C15 UAl2 | r2SCAN | bare Drude plasma energy: 3.80 eV | energy of the lowest plasmon mode: 14.95 eV | Q_LSP (−ε′/ε″) at 633 nm: 0.14 | α_s (opaque sample): 36 % | VLT (10 nm film): 17 % | average imaginary part of the interband relative permittivity (800–2500 nm): 53